First-principles data

Within r²SCAN, hydrogen at an interstitial site neighboring a vacancy on the oxygen sublattice in HfSiO₄ in I4₁/amd, #141 is found to have a binding energy (positive if they attract) (v_O(+2) + H_i(+1) → v_O–H_i(+3)) of -0.14 eV, a binding energy (positive if they attract) (v_O(0) + H_i(-1) → v_O–H_i(-1)) of 0.46 eV, a binding energy (positive if they attract) (v_O(-1) + H_i(-1) → v_O–H_i(-2)) of 0.82 eV and a binding energy (positive if they attract) (v_O(-2) + H_i(-1) → v_O–H_i(-3)) of 0.63 eV.
Within HSE, substitutional nitrogen on the oxygen site in Rb₂Na₃ReO₆ in C2/m, #12 (site 8j at 0.22 0.37 0.7) is found to have a transition level above valence band (+3/+2) of 0.06 eV, a transition level below conduction band (+3/+2) of 3.48 eV, a transition level above valence band (+2/+1) of 1.69 eV, a transition level below conduction band (+2/+1) of 1.85 eV, a transition level above valence band (+1/0) of 2.09 eV and a transition level below conduction band (+1/0) of 1.45 eV.
Within BEEF-vdW, gamma-CuTi-type TiAg (+2.4% uniaxial strain along [110]) is found to have a lowest optical phonon at the zone centre (negative if imaginary) of 81.49 cm⁻¹.
Within r²SCAN, NH4AlBP2O8(OH) in P21/c is found to have a nearest neighbours (H–O) of 0.96 Å, a nearest neighbours (N–H) of 1.02 Å, a nearest neighbours (B–O) of 1.45 Å, a nearest neighbours (P–O) of 1.51 Å and a nearest neighbours (Al–O) of 1.85 Å.
YCl₃ in R3̄c, #167 was studied in r2SCAN, without spin-orbit coupling, over all directions, where its electron effective mass equals 1.14 electron masses.
Within r2SCAN+rVV10, BiGa₂AlSe₆ in C2/c, #15 (at 300 K) is found to have a median free path (heat carriers) of 15 nm, a median speed (heat carriers) of 1.2 km/s and a median lifetime (heat carriers) of 12 ps.
Within r²SCAN, Y₆VO₁₂ in R3̄, #148 is found to have a density of 5.17 g/cm³.
ScAlO3 in P21/m (-3% biaxial strain in the (100) plane) was studied in HSE, where its calculated smallest direct gap equals 6.840 eV.